Simulation summary

* NaAu₃ZrTe₄ (P-42m), -3.6% biaxial strain in the (100) plane: DFT (r2SCAN) energy relative to the unstrained cell 15.67 meV/atom, mean in-plane stress, positive in tension -2.322 GPa
* Al₂GeTe₄ (I-4): r²SCAN+rVV10 and r²SCAN mean longitudinal polar phonon 22 meV
* Pd₅AgP (P4/mmm): DFT (r2SCAN) resistivity at 300 K (a) 9.1 μΩ cm, resistivity at 300 K (c) 11 μΩ cm
* Rh₂IrGe₄ (C2/m): DFT (r2SCAN) field gradient Vzz (Rh) 5.69 ×10²¹ V/m², field gradient's asymmetry (Rh) 0.63
* Ta4Nb4W (I4/mmm): DFT (r2SCAN) reflectance (450 nm) 50 %, reflectance (550 nm) 48 %, reflectance (633 nm) 51 %, reflectance (650 nm) 52 %
* Ca₄Nb₂O₉ (P1): DFT (r2SCAN) hole mass (at 3° from [1−11]) 1.9 m_e, hole mass (at 10° from [110]) 8.6 m_e, hole mass (at 10° from [1−1−1]) 16 m_e
* Rh₅Ir₂Zn (I4/mmm): DFT (r2SCAN) states at Fermi level with spin-orbit coupling 1.08 per eV per atom, cohesive energy with spin-orbit coupling 5.16 eV/atom
* Gd2HfO5 (Pnma): DFT (r2SCAN) highest phonon frequency 800 cm-1, highest longitudinal phonon frequency at gamma 764 cm-1, mean phonon frequency 316 cm-1, Debye temperature of the mean phonon frequency 606 K, widest phonon gap 31 cm-1, zero point energy 58.7 meV/atom
* TlCuZn6Be6S14 (R3): r²SCANh net magnetic moment 0.00 μB/atom
* titanium(10-11) deposited on lanthanum oxyorthosilicate (010), fit 2: r²SCAN+rVV10 (remark: this method failed a lab check: work of separation) work of separation 1.61 J/m²
* CaNiH₃BP₂O₁₀ (C2/c): r²SCAN+U largest spin moment within a sphere 1.74 μB, mean spin splitting in the top 1 eV of filled states 0.022 eV, mean spin splitting in the bottom 1 eV of empty states 0.006 eV, best other order less best altermagnet 0.0 meV per magnetic atom
* Gd5Si3 on Si(111), with segregated Pd: DFT (r2SCAN) interface energy -0.43 J/m²
* AgNiS₄ (P2/c): DFT (r2SCAN) unscreened plasma energy of free electrons 2.32 eV, least unscreened plasma energy over polarisations 1.67 eV, lowest plasmon 18.91 eV, sunlight absorbed by an opaque piece 66 %, daylight through a 10 nm film 48 %, width of hyperbolic range 0.00 eV
* FeNi₂GaN (P4/mmm): r²SCAN+SOC spin magnetisation 0.48 T
* PdAu₂F₆ (P-1), n-type carriers: HSE06+SOC Seebeck coefficient at 900 K (doping 1e+18 per cm³) -756 μV/K, Seebeck coefficient at 900 K (doping 1e+19 per cm³) -558 μV/K, Seebeck coefficient at 900 K (doping 1e+20 per cm³) -360 μV/K, Seebeck coefficient at 900 K (doping 1e+21 per cm³) -165 μV/K
* TiPdSi (P6₃mc): PET-OMat-S (machine-learned potential) lowest optical phonon at the zone centre (negative if imaginary) 115.2 cm⁻¹
* C₁₀H₈F₂O₂ (P-1): r²SCAN+rVV10 elastic constant (C24) 0.8 GPa, elastic constant (C25) -1.3 GPa, elastic constant (C26) 0.3 GPa, elastic constant (C34) -3.4 GPa, elastic constant (C35) -3.4 GPa, elastic constant (C36) 3.3 GPa
* La₂Pd₄Pt₂P (I4/mmm): DFT (r2SCAN) field gradient Vzz (La) 4.04 ×10²¹ V/m², field gradient's asymmetry (La) 0.00, quadrupole coupling size (La) 20.1 MHz, highest NQR line (La) 4.31 MHz, field gradient Vzz (P) 1.14 ×10²¹ V/m², field gradient's asymmetry (P) 0.00
* CuAgAl₂Se₂Te₂ (P1): DFT-PBEsol lowest optical phonon at the zone centre (negative if imaginary) 42.57 cm⁻¹
* Ba₃Sc₄O₉ (R-3): MACE-MPA-0 (machine-learned potential) lowest optical phonon at the zone centre (negative if imaginary) 51.97 cm⁻¹
* Zn₃AsP (P2₁/m): DFT (r2SCAN) calculated band gap 0.12 eV
* BiSbAs (Cm): r²SCAN+rVV10 electrons per atom (filled shells, Bi 6s) 1.9, band centre from the Fermi level (filled shells, Bi 6s) -11.14 eV, electrons per atom (filled shells, Bi 6p) 2.7, band centre from the Fermi level (filled shells, Bi 6p) -3.56 eV, electrons per atom (filled shells, Sb 5s) 1.8, band centre from the Fermi level (filled shells, Sb 5s) -9.37 eV
* half-Heusler GdPdBi, at 300 K: r²SCAN+rVV10 median free path (heat carriers) 32 nm, median speed (heat carriers) 1.8 km/s, median lifetime (heat carriers) 14 ps
* V₃AlC₂ (P6₃/mmc): DFT (r2SCAN) rms displacement at 298 K (V, c) 0.051 Å, rms displacement at 298 K (V, perpendicular to c) 0.050 Å, rms displacement at 298 K (Al, c) 0.061 Å, rms displacement at 298 K (Al, perpendicular to c) 0.077 Å, rms displacement at 298 K (C, c) 0.060 Å, rms displacement at 298 K (C, perpendicular to c) 0.055 Å
* Tm₂NiAs₂ (P6₃/mmc), p-type carriers: hybrid DFT (HSE06) Seebeck coefficient at 900 K (doping 1e+18 per cm³) -27 μV/K, Seebeck coefficient at 900 K (doping 1e+19 per cm³) -27 μV/K, Seebeck coefficient at 900 K (doping 1e+20 per cm³) -24 μV/K, Seebeck coefficient at 900 K (doping 1e+21 per cm³) 2 μV/K
* GeTeS₄ (P-1): r²SCAN+rVV10 net magnetic moment 0.00 μB/atom
* stannite Cu2MnSnS4 (I-42m), Cu 2p3/2 core level: hybrid DFT (HSE06) binding energy from the valence band top 929.39 eV
* CsH₂N (Cm), +2% biaxial strain in the (100) plane: PET-MAD-S 1.6 (machine-learned potential) (remark: doubtful: it relaxed to a cell whose proportions differ from the given one's by over 8%; without LO-TO splitting) highest zone-center phonon frequency 3445 cm-1
* lanthanum fluoride selenide (0001) deposited on barium fluoride (111): r²SCAN+rVV10 with HSE06 band edges valence offset (film less substrate) 4.01 eV, conduction offset (film less substrate) -2.37 eV
* ordered CdS₀.₄Se₀.₆ (C2): DFT (r2SCAN) volume 27.4 Å³/atom
* Sr₂MnCrAsO₃ (P4/nmm): DFT (r2SCAN) bulk modulus 91 GPa
* Rb₂AgNbSe₄ (Fddd): DFT (r2SCAN) r2SCAN gap without the coupling 2.06 eV